Simulation summary

formula; space group; method; mixing enthalpy with respect to Fm-3m CaS and Fm-3m BaS [meV atom⁻¹]
ordered Ba0.25Ca0.75S; Pm-3m, no. 221; PBE; 108.7